Simulation summary

VMoB2 in Pmc21
functional: r2SCAN meta-GGA
energy above hull (E_hull): 17 meV atom⁻¹
cohesion energy: 6.39 eV per atom
N(EF): 0.48 per eV per atom
Sommerfeld parameter γ from the bare DOS at EF: 4.52 mJ/(mol K²)
ρ_calc: 7.23 g/cm³

Pd3PtTe in C2/m
functional: r2SCAN meta-GGA
energy above hull (E_hull): 81 meV atom⁻¹
cohesion energy: 4.19 eV per atom
N(EF): 0.57 per eV per atom
Sommerfeld parameter γ from the bare DOS at EF: 6.70 mJ/(mol K²)
ρ_calc: 12.88 g/cm³
heat of formation with spin-orbit effects included: -0.121 eV per atom

Y12InAl7 in I4/mcm
functional: r2SCAN meta-GGA
energy above hull (E_hull): 0.0 meV atom⁻¹
cohesion energy: 4.28 eV per atom
N(EF): 0.52 per eV per atom
Sommerfeld parameter γ from the bare DOS at EF: 24.6 mJ/(mol K²)
ρ_calc: 4.24 g/cm³

MnPd2Au6 in C2/m
functional: r2SCAN meta-GGA
energy above hull (E_hull): 7 meV atom⁻¹
cohesion energy: 3.75 eV per atom
N(EF): 0.27 per eV per atom
Sommerfeld parameter γ from the bare DOS at EF: 5.76 mJ/(mol K²)
ρ_calc: 16.06 g/cm³
heat of formation with spin-orbit effects included: -0.205 eV per atom

CaMgTl2 in Fm-3m
functional: r2SCAN meta-GGA
energy above hull (E_hull): 0.0 meV atom⁻¹
cohesion energy: 2.32 eV per atom
N(EF): 0.22 per eV per atom
Sommerfeld parameter γ from the bare DOS at EF: 2.08 mJ/(mol K²)
ρ_calc: 7.57 g/cm³
heat of formation with spin-orbit effects included: -0.369 eV per atom

1H-CaAlSi
functional: r2SCAN meta-GGA
energy above hull (E_hull): 0.0 meV atom⁻¹
cohesion energy: 3.89 eV per atom
N(EF): 0.32 per eV per atom
Sommerfeld parameter γ from the bare DOS at EF: 2.25 mJ/(mol K²)
ρ_calc: 2.36 g/cm³

Sr2Zn7Si in P-4m2
functional: r2SCAN meta-GGA
energy above hull (E_hull): 83 meV atom⁻¹
cohesion energy: 2.10 eV per atom
N(EF): 0.43 per eV per atom
Sommerfeld parameter γ from the bare DOS at EF: 10.2 mJ/(mol K²)
ρ_calc: 5.58 g/cm³

Sn6As2TeS3 in C2/m
functional: r2SCAN+rVV10
energy above hull (E_hull): 89 meV atom⁻¹
cohesion energy: 3.47 eV per atom
N(EF): 0.37 per eV per atom
Sommerfeld parameter γ from the bare DOS at EF: 10.4 mJ/(mol K²)
ρ_calc: 5.98 g/cm³
heat of formation with spin-orbit effects included: -0.242 eV per atom

La6BiAs2Te3 in C2/m
functional: r2SCAN+rVV10
energy above hull (E_hull): 13 meV atom⁻¹
cohesion energy: 5.25 eV per atom
N(EF): 0.41 per eV per atom
Sommerfeld parameter γ from the bare DOS at EF: 11.6 mJ/(mol K²)
ρ_calc: 6.66 g/cm³
heat of formation with spin-orbit effects included: -1.786 eV per atom

SrY4Te6 in Cmcm
functional: r2SCAN+rVV10
energy above hull (E_hull): 31 meV atom⁻¹
cohesion energy: 4.83 eV per atom
N(EF): 0.33 per eV per atom
Sommerfeld parameter γ from the bare DOS at EF: 8.7 mJ/(mol K²)
ρ_calc: 5.71 g/cm³
heat of formation with spin-orbit effects included: -1.697 eV per atom

AgSc2Se4 in Fd-3m
functional: r2SCAN+rVV10
energy above hull (E_hull): 71 meV atom⁻¹
cohesion energy: 4.57 eV per atom
N(EF): 0.37 per eV per atom
Sommerfeld parameter γ from the bare DOS at EF: 6.09 mJ/(mol K²)
ρ_calc: 4.96 g/cm³

Fe2NiRh9 in P4/mmm
functional: r2SCAN meta-GGA
energy above hull (E_hull): 30 meV atom⁻¹
cohesion energy: 5.30 eV per atom
N(EF): 0.96 per eV per atom
Sommerfeld parameter γ from the bare DOS at EF: 27.1 mJ/(mol K²)
ρ_calc: 11.36 g/cm³

Ti3WN4 in Pm-3m
functional: r2SCAN meta-GGA
energy above hull (E_hull): 138 meV atom⁻¹
cohesion energy: 6.59 eV per atom
N(EF): 0.49 per eV per atom
Sommerfeld parameter γ from the bare DOS at EF: 9.28 mJ/(mol K²)
ρ_calc: 8.28 g/cm³
heat of formation with spin-orbit effects included: -1.432 eV per atom

HoNi2B2 in C2/c
functional: r2SCAN meta-GGA
energy above hull (E_hull): 0.0 meV atom⁻¹
N(EF): 0.44 per eV per atom
Sommerfeld parameter γ from the bare DOS at EF: 5.25 mJ/(mol K²)
ρ_calc: 8.52 g/cm³

ScHf in Pmmn
functional: r2SCAN meta-GGA
energy above hull (E_hull): 23 meV atom⁻¹
cohesion energy: 5.18 eV per atom
N(EF): 1.36 per eV per atom
Sommerfeld parameter γ from the bare DOS at EF: 6.42 mJ/(mol K²)
ρ_calc: 7.98 g/cm³
heat of formation with spin-orbit effects included: 0.016 eV per atom

Ba3InGaGe2 in Imm2
functional: r2SCAN meta-GGA
energy above hull (E_hull): 23 meV atom⁻¹
cohesion energy: 3.39 eV per atom
N(EF): 0.37 per eV per atom
Sommerfeld parameter γ from the bare DOS at EF: 6.09 mJ/(mol K²)
ρ_calc: 5.34 g/cm³

V12Ge3Sb in Pmmm
functional: r2SCAN meta-GGA
energy above hull (E_hull): 10 meV atom⁻¹
cohesion energy: 4.74 eV per atom
N(EF): 1.20 per eV per atom
Sommerfeld parameter γ from the bare DOS at EF: 45.3 mJ/(mol K²)
ρ_calc: 7.22 g/cm³
heat of formation with spin-orbit effects included: -0.348 eV per atom

Cu14AuZn in Amm2
functional: r2SCAN meta-GGA
energy above hull (E_hull): 20 meV atom⁻¹
cohesion energy: 3.72 eV per atom
N(EF): 0.29 per eV per atom
Sommerfeld parameter γ from the bare DOS at EF: 10.9 mJ/(mol K²)
ρ_calc: 9.96 g/cm³
heat of formation with spin-orbit effects included: -0.016 eV per atom

La3Pd6Cu2 in Im-3m
functional: r2SCAN meta-GGA
energy above hull (E_hull): 54 meV atom⁻¹
cohesion energy: 4.68 eV per atom
N(EF): 0.28 per eV per atom
Sommerfeld parameter γ from the bare DOS at EF: 7.3 mJ/(mol K²)
ρ_calc: 8.91 g/cm³

Zr2SbAs in P63/mmc
functional: r2SCAN meta-GGA
energy above hull (E_hull): 0.0 meV atom⁻¹
cohesion energy: 5.34 eV per atom
N(EF): 0.28 per eV per atom
Sommerfeld parameter γ from the bare DOS at EF: 2.64 mJ/(mol K²)
ρ_calc: 7.03 g/cm³
heat of formation with spin-orbit effects included: -1.139 eV per atom

MgPd5Al2 in Pbam
functional: r2SCAN meta-GGA
energy above hull (E_hull): 47 meV atom⁻¹
cohesion energy: 4.44 eV per atom
N(EF): 0.22 per eV per atom
Sommerfeld parameter γ from the bare DOS at EF: 4.16 mJ/(mol K²)
ρ_calc: 8.68 g/cm³

LaPd3Ge in Cmcm
functional: r2SCAN meta-GGA
energy above hull (E_hull): 24 meV atom⁻¹
cohesion energy: 4.84 eV per atom
N(EF): 0.54 per eV per atom
Sommerfeld parameter γ from the bare DOS at EF: 6.40 mJ/(mol K²)
ρ_calc: 9.14 g/cm³

GaTi4Se8 in F-43m
functional: r2SCAN meta-GGA
energy above hull (E_hull): 0.0 meV atom⁻¹
cohesion energy: 4.45 eV per atom
N(EF): 0.20 per eV per atom
Sommerfeld parameter γ from the bare DOS at EF: 6.2 mJ/(mol K²)
ρ_calc: 5.13 g/cm³

VCuSn2 in P4/nmm
functional: r2SCAN meta-GGA
energy above hull (E_hull): 178 meV atom⁻¹
cohesion energy: 3.66 eV per atom
N(EF): 0.46 per eV per atom
Sommerfeld parameter γ from the bare DOS at EF: 4.40 mJ/(mol K²)
ρ_calc: 7.84 g/cm³
heat of formation with spin-orbit effects included: 0.115 eV per atom

La6PTe3S2 in C2/m
functional: r2SCAN+rVV10
energy above hull (E_hull): 0.0 meV atom⁻¹
cohesion energy: 5.63 eV per atom
N(EF): 0.38 per eV per atom
Sommerfeld parameter γ from the bare DOS at EF: 10.7 mJ/(mol K²)
ρ_calc: 6.11 g/cm³
heat of formation with spin-orbit effects included: -2.078 eV per atom

Sn5Te7 in C2/m
functional: r2SCAN+rVV10
energy above hull (E_hull): 42 meV atom⁻¹
cohesion energy: 3.11 eV per atom
N(EF): 0.36 per eV per atom
Sommerfeld parameter γ from the bare DOS at EF: 10.2 mJ/(mol K²)
ρ_calc: 6.34 g/cm³
heat of formation with spin-orbit effects included: -0.197 eV per atom

Ba2IrCuAl4 in Amm2
functional: r2SCAN meta-GGA
energy above hull (E_hull): 6 meV atom⁻¹
cohesion energy: 4.18 eV per atom
N(EF): 0.54 per eV per atom
Sommerfeld parameter γ from the bare DOS at EF: 10.16 mJ/(mol K²)
ρ_calc: 5.54 g/cm³
heat of formation with spin-orbit effects included: -0.492 eV per atom

platinum (Pt) in R-3m
functional: r2SCAN meta-GGA
energy above hull (E_hull): 44 meV atom⁻¹
cohesion energy: 5.64 eV per atom
N(EF): 1.67 per eV per atom
Sommerfeld parameter γ from the bare DOS at EF: 3.94 mJ/(mol K²)
ρ_calc: 21.09 g/cm³
heat of formation with spin-orbit effects included: 0.040 eV per atom
experimental value: Pt (Fm-3m): cohesive energy = 565.3 kJ/mol, or 5.859 eV per atom (enthalpy of atomisation), density = 21.4 g/cm³ (at STP); Pt (fcc, Fm-3m): Sommerfeld coefficient = 6.49 mJ/(mol K²)

Li2RhGe2 in R-3m
functional: r2SCAN meta-GGA
energy above hull (E_hull): 0.0 meV atom⁻¹
cohesion energy: 3.76 eV per atom
N(EF): 0.25 per eV per atom
Sommerfeld parameter γ from the bare DOS at EF: 2.95 mJ/(mol K²)
ρ_calc: 6.38 g/cm³

Y2NiPt3Ga2 in P3m1
functional: r2SCAN meta-GGA
energy above hull (E_hull): 51 meV atom⁻¹
cohesion energy: 5.44 eV per atom
N(EF): 0.49 per eV per atom
Sommerfeld parameter γ from the bare DOS at EF: 9.28 mJ/(mol K²)
ρ_calc: 11.01 g/cm³
heat of formation with spin-orbit effects included: -0.966 eV per atom

Zr4RuBi2 in I4/mcm
functional: r2SCAN meta-GGA
energy above hull (E_hull): 49 meV atom⁻¹
cohesion energy: 5.29 eV per atom
N(EF): 0.78 per eV per atom
Sommerfeld parameter γ from the bare DOS at EF: 12.88 mJ/(mol K²)
ρ_calc: 8.67 g/cm³
heat of formation with spin-orbit effects included: -0.459 eV per atom

HfZrNiP in P21/m
functional: r2SCAN meta-GGA
energy above hull (E_hull): 29 meV atom⁻¹
cohesion energy: 6.07 eV per atom
N(EF): 0.64 per eV per atom
Sommerfeld parameter γ from the bare DOS at EF: 6.04 mJ/(mol K²)
ρ_calc: 9.11 g/cm³
heat of formation with spin-orbit effects included: -1.046 eV per atom